With r2SCAN, we obtain for orthorhombic Mo3Nb3W (Fmm2) (uniaxially strained by -1.5% along [010]) a theoretical E_gap of 0.00 eV.

Calculations on monoclinic CoF5Tl (C2/c) with HSE06 yield a theoretical minimum direct energy gap of 2.02 eV and a theoretical E_gap with SO coupling of 2.04 eV.

Calculations on cubic NpO12Rb4U3 (Im-3m) with r2SCAN+U yield an E_hull of 18 meV/atom and a calculated density of 7.59 g/cm3.

Calculations on the (210) surface of Gd7HfV7SiO32 (Fmm2) with r2SCAN (remark: may be polar) yield a surface energy of 0.68 J/m2.